Simulation summary

Q: What does r²SCAN give for Ti2AgZn (space group P4mm)?
A: The absorption cross section per unit volume of a small sphere in water from 400 to 700 nm is 16 μm²/μm³ and the absorption cross section per unit volume of a small sphere in water from 700 to 1350 nm is 4.0 μm²/μm³.

Task: estimate the r²SCAN result for Cu4PtNb (space group F-43m, #216).
Answer: absorption cross section per unit volume of a small sphere in water from 400 to 700 nm 11 μm²/μm³ and absorption cross section per unit volume of a small sphere in water from 700 to 1350 nm 3.7 μm²/μm³

Task: estimate the r²SCAN result for CuLaSrGe3 (space group Fmmm, #69).
Answer: absorption cross section per unit volume of a small sphere in water from 400 to 700 nm 13 μm²/μm³ and absorption cross section per unit volume of a small sphere in water from 700 to 1350 nm 5.7 μm²/μm³

Q: What does r²SCAN give for Ir11Mg6B6 (space group Pmmm, #47)?
A: The absorption cross section per unit volume of a small sphere in water from 400 to 700 nm is 15 μm²/μm³ and the absorption cross section per unit volume of a small sphere in water from 700 to 1350 nm is 5.7 μm²/μm³.

Q: What does r²SCAN give for Ga4In3AgBa2 (space group P-4m2, #115)?
A: The absorption cross section per unit volume of a small sphere in water from 400 to 700 nm is 14 μm²/μm³ and the absorption cross section per unit volume of a small sphere in water from 700 to 1350 nm is 6.0 μm²/μm³.

Task: estimate the r²SCAN result for BaPd8P2 (space group C2/m).
Answer: absorption cross section per unit volume of a small sphere in water from 400 to 700 nm 18 μm²/μm³ and absorption cross section per unit volume of a small sphere in water from 700 to 1350 nm 5.5 μm²/μm³

Q: What does r²SCAN give for Ca2Pt4ZnAl3 (space group P-4m2)?
A: The absorption cross section per unit volume of a small sphere in water from 400 to 700 nm is 26 μm²/μm³ and the absorption cross section per unit volume of a small sphere in water from 700 to 1350 nm is 4.1 μm²/μm³.

Q: What does r²SCAN give for TiNiPdAu (space group I-4m2)?
A: The absorption cross section per unit volume of a small sphere in water from 400 to 700 nm is 8.3 μm²/μm³ and the absorption cross section per unit volume of a small sphere in water from 700 to 1350 nm is 2.6 μm²/μm³.

Q: What does r²SCAN+rVV10 give for CaK8Se6 (space group I-42m, #121)?
A: The absorption cross section per unit volume of a small sphere in water from 400 to 700 nm is 0.88 μm²/μm³ and the absorption cross section per unit volume of a small sphere in water from 700 to 1350 nm is 18 μm²/μm³.

Task: estimate the r²SCAN result for Os2AcSi2 (space group I4/mmm, #139).
Answer: absorption cross section per unit volume of a small sphere in water from 400 to 700 nm 14 μm²/μm³ and absorption cross section per unit volume of a small sphere in water from 700 to 1350 nm 9.0 μm²/μm³

Task: estimate the r²SCAN result for Zr2Zn3Ga3 (space group Pmmm).
Answer: absorption cross section per unit volume of a small sphere in water from 400 to 700 nm 9.4 μm²/μm³ and absorption cross section per unit volume of a small sphere in water from 700 to 1350 nm 6.9 μm²/μm³

Task: estimate the r²SCAN result for Mn4CrTi3 (space group P4/mmm, #123).
Answer: absorption cross section per unit volume of a small sphere in water from 400 to 700 nm 13 μm²/μm³ and absorption cross section per unit volume of a small sphere in water from 700 to 1350 nm 5.7 μm²/μm³

Q: What does r²SCAN give for CuHf3N (space group Cmcm, #63)?
A: The absorption cross section per unit volume of a small sphere in water from 400 to 700 nm is 19 μm²/μm³ and the absorption cross section per unit volume of a small sphere in water from 700 to 1350 nm is 5.6 μm²/μm³.

Q: What does r²SCAN give for AlNi2Er2 (space group Immm, #71)?
A: The absorption cross section per unit volume of a small sphere in water from 400 to 700 nm is 19 μm²/μm³ and the absorption cross section per unit volume of a small sphere in water from 700 to 1350 nm is 5.4 μm²/μm³.

Q: What does r²SCAN give for AlGa3Au4La2 (space group P-4m2, #115)?
A: The absorption cross section per unit volume of a small sphere in water from 400 to 700 nm is 22 μm²/μm³ and the absorption cross section per unit volume of a small sphere in water from 700 to 1350 nm is 6.3 μm²/μm³.

Q: What does r²SCAN give for Ag2ZnAl3 (space group P63/mmc)?
A: The absorption cross section per unit volume of a small sphere in water from 400 to 700 nm is 6.7 μm²/μm³ and the absorption cross section per unit volume of a small sphere in water from 700 to 1350 nm is 1.9 μm²/μm³.